r2SCAN+U gives MnFeO(BO3) in Pnma an on-site magnetic moment m_Mn of 4.13 μ_B and an on-site magnetic moment m_Fe of -3.97 μ_B. r2SCAN gives V2P5O16 in P2/c an on-site magnetic moment m_V of 1.18 μ_B. r2SCAN+U+rVV10 predicts that Na2MoBr6 in R-3 has an on-site magnetic moment m_Mo of 1.65 μ_B. r2SCAN predicts that TaMn2FeC in P4/mmm has an on-site magnetic moment m_Ta of -0.17 μ_B, an on-site magnetic moment m_Mn of 1.09 μ_B, an on-site magnetic moment m_Fe of -1.73 μ_B and an on-site magnetic moment m_C of -0.05 μ_B. r2SCAN predicts that SrCuCr2O8 in P-1 has an on-site magnetic moment m_Cu of 0.67 μ_B. r2SCAN+U gives Cs2MoF7 in C2/c an on-site magnetic moment m_Mo of 0.56 μ_B. r2SCAN predicts that Hf2V4Zn3C3 in C2/c has an on-site magnetic moment m_Hf of 0.05 μ_B. r2SCAN predicts that Ti3NiAl3Si2 in P-62m has an on-site magnetic moment m_Ti of 0.37 μ_B and an on-site magnetic moment m_Ni of 0.08 μ_B. r2SCAN predicts that Zr3Cu2Zn in Cmmm has an on-site magnetic moment m_Cu of 0.08 μ_B. r2SCAN gives Co13Ni2 in P-1 an on-site magnetic moment m_Ni of 0.74 μ_B. r2SCAN gives Ti3Mn2Ga3 in P-62m an on-site magnetic moment m_Ti of -0.66 μ_B, an on-site magnetic moment m_Mn of 2.94 μ_B and an on-site magnetic moment m_Ga of 0.03 μ_B. r2SCAN gives TiVMn2As4 in P2/m an on-site magnetic moment m_Ti of 0.37 μ_B and an on-site magnetic moment m_V of 1.69 μ_B.